Within r²SCAN, Rb3EuF7 (space group Cm) is found to have an electron mass (at 17° from [101]) of 38 m_e and an electron mass (along b) of 48 m_e.

Within r²SCAN+rVV10, FrAuBr2Cl (space group I4/mmm) is found to have an electron mass (in the ab plane) of 0.12 m_e.

ScCm2TaO7 (space group Imma) was studied in r²SCAN, where its electron mass (along a) equals 0.78 m_e, its electron mass (along c) equals 0.81 m_e and its electron mass (along b) equals 0.97 m_e.

Within r²SCAN+rVV10, SnGeSe2 (space group Pmc2_1) is found to have an electron mass (along c) of 0.26 m_e, an electron mass (along b) of 0.32 m_e and an electron mass (along a) of 0.63 m_e.